Tb<sub>2</sub>Ni<sub>2</sub>Cd [P4/mbm] was studied in r2SCAN, where its volume of the conventional unit cell (Z = 2) equals 197.1 Å³.